Q: What does DFT-LDA give for orthorhombic InHBr (Immm)?
A: The unit-cell volume is 273.2 Å³ and the number of formula units Z is 4.

Task: estimate the DFT (r2SCAN) result for orthorhombic V2H (divanadium hydride) (Ibam).
Answer: cell volume (12 atoms) 115.7 Å³ and volume per atom 9.640 Å³

Q: What does PET-OMat-S (machine-learned potential) give for trigonal BiSnCu2 (P3m1)?
A: The cell volume V (16 atoms) is 329.5 Å³.

Q: What does DFT (PBEsol) give for hexagonal NbTaLi2P2I2 (P-6m2)?
A: The unit-cell volume is 469.8 Å³ and the number of atoms in the cell is 24.

Task: estimate the GFN1-xTB (tight binding) result for FeSi-type cobalt monosilicide.
Answer: cell volume V (Z = 4) 91.99 Å³

Q: What does MACE-MPA-0 (machine-learned potential) give for Hg5MnSe2Te4 (Cm)?
A: The cell volume V (Z = 2) is 816.9 Å³.

Task: estimate the hybrid DFT (HSE06) result for B8 barium monoxide.
Answer: conventional cell volume 81.61 Å³ and number of atoms in the cell 4

Q: What does hybrid DFT (HSE06) give for orthorhombic Sn16NiCu12Ca3O48 (Fmm2)?
A: The unit cell volume (Z = 4) is 3590 Å³.

Q: What does r2SCAN+rVV10 give for rhombohedral Ge5Te3 (R-3m)?
A: The cell volume (hexagonal axes, 48 atoms) is 1307 Å³ and the volume per atom is 27.22 Å³.

Task: estimate the SevenNet-l3i5 (machine-learned potential) result for monoclinic aluminium niobate (C2/m).
Answer: cell volume (24 atoms) 293.6 Å³

Task: estimate the DFT-LDA result for cubic AlAu2Li (Fm-3m).
Answer: unit-cell volume 231.9 Å³ and number of formula units Z 4

Q: What does SevenNet-l3i5 (machine-learned potential) give for tetragonal ZrHfPb2O6 (P4/mmm)?
A: The unit cell volume is 146.3 Å³ and the number of formula units Z is 1.

Task: estimate the DFT (PBE) result for orthorhombic VLiCs2O4 (Cmc21).
Answer: volume of the conventional unit cell 636.9 Å³ and number of atoms in the cell 32

Q: What does r2SCAN+rVV10 give for monoclinic NiRb2Br6 (P2/m)?
A: The conventional cell volume is 296.5 Å³ and the number of formula units Z is 1.

Q: What does r2SCAN+rVV10 give for tetragonal Sc5Si2Te (I4/mcm)?
A: The volume of the unit cell (Z = 4) is 655.0 Å³.

Q: What does PET-OMat-S (machine-learned potential) give for cubic AlNi3C (Pm-3m)?
A: The cell volume is 53.25 Å³ and the number of formula units Z is 1.